trigonal Rb₃PbZn₂F₉ (#164) was studied in r²SCAN, where its m* of holes parallel to the (001) plane equals 1.2 m_e and its hole effective mass along [001] equals 1.2 m_e.